Simulation summary

[r²SCAN+rVV10] K4FeP2S8 (P-1, triclinic): width of the fully spin-polarized energy window below the VBM = 0.66 eV, conduction band edge splitting ΔE_c between spin channels = 0.54 eV
[r²SCAN+U] Rb2GaPu3O12 (C2/m, monoclinic): width of the fully spin-polarized energy window below the VBM = 0.38 eV, conduction band edge splitting ΔE_c between spin channels = 0.34 eV
[r²SCAN+U] GdNpO4 (P4/mmm, tetragonal): width of the fully spin-polarized energy window below the VBM = 0.78 eV, conduction band edge splitting ΔE_c between spin channels = 0.96 eV
[r²SCAN] Ag5Bi2F12 (C2/m, monoclinic): width of the fully spin-polarized energy window below the VBM = 0.12 eV, conduction band edge splitting ΔE_c between spin channels = 0.89 eV
[r²SCAN] Mg3Ga2Cr12Se24 (I-4m2): width of the fully spin-polarized energy window below the VBM = 0.25 eV, conduction band edge splitting ΔE_c between spin channels = 0.13 eV
[r²SCAN] K2AgS8O26 (P-1, triclinic): width of the fully spin-polarized energy window below the VBM = 0.64 eV, conduction band edge splitting ΔE_c between spin channels = 4.15 eV
[r²SCAN+U] RbV2(PO4)3 (C2, monoclinic): width of the fully spin-polarized energy window below the VBM = 0.98 eV, conduction band edge splitting ΔE_c between spin channels = 0.86 eV
[r²SCAN+U] Rb7EuFe6O2(PO4)8 (P-1, triclinic): width of the fully spin-polarized energy window below the VBM = 0.05 eV, conduction band edge splitting ΔE_c between spin channels = 2.08 eV
[r²SCAN+U] Np(SO4)2 (C2/m): width of the fully spin-polarized energy window below the VBM = 0.23 eV, conduction band edge splitting ΔE_c between spin channels = 1.09 eV
[r²SCAN+U] CrV2O6 (C2, monoclinic): width of the fully spin-polarized energy window below the VBM = 1.88 eV, conduction band edge splitting ΔE_c between spin channels = 0.40 eV
[r²SCAN+U] natrochalcite-type RbCu2H3Se2O10: width of the fully spin-polarized energy window below the VBM = 0.15 eV, conduction band edge splitting ΔE_c between spin channels = 1.51 eV
[r²SCAN+U] MnTi2(PO4)3 (R-3c, rhombohedral): width of the fully spin-polarized energy window below the VBM = 2.31 eV, conduction band edge splitting ΔE_c between spin channels = 1.24 eV